Formula, Case, Functional, Remark, Result
"film of largely disordered AlHf on a-HfO2, with 7 interfacial O atoms per nm²", -, r2SCAN meta-GGA, a learned potential made the glass; this method failed its lab check, "effective gate work function φm,eff 3.587 eV"
alpha-quartz silica, Mg-for-Si substitution paired with an interstitial Na atom, PBE0, the host may rearrange around Mg_Si–Na_i(+1), trap level Et − Ev (0/+1) 2.18 eV